Computed values

With r2SCAN, we obtain for tetragonal Ca2Ag3Zn4In (P-4m2) a bandwidth of hyperbolic dispersion of 0.00 eV and an interband ε2 averaged over 800–2500 nm of 41.

With r2SCAN + SOC, we obtain for holes in C3H11AlOSi (C2/c) (remark: The holes are so heavy that they may hop rather than move in bands, which the calculation assumes) a thermopower at 300 K for a doping level of 1e+18 cm⁻³ of 724 μV K⁻¹, a thermopower at 300 K for a doping level of 1e+19 cm⁻³ of 525 μV K⁻¹, a thermopower at 300 K for a doping level of 1e+20 cm⁻³ of 326 μV K⁻¹ and a thermopower at 300 K for a doping level of 1e+21 cm⁻³ of 117 μV K⁻¹.

Calculations on cubic Zr3Sn (Pm-3m) with r2SCAN yield an enthalpy of formation of -0.39 eV per atom.

Calculations on rhombohedral TiTaC2 (R-3m) with PBEsol + SOC yield a Drude plasma frequency of 6.2 eV, an rms Fermi velocity of 0.72 ×10⁶ m/s, a DOS at EF summed over both spin channels of 0.30 per eV per atom, a total e–ph coupling constant of 0.48, a transport EPC parameter of 0.60 and a phonon energy ħω where cumulative λtr(ω) reaches λtr/2 of 35 meV.